## Hf3S2SeTe3 (space group R3, #146)
r2SCAN+rVV10 results
cell volume V (hexagonal axes): 731.7 Å³
number of atoms in the cell: 27
volume per atom: 27.10 Å³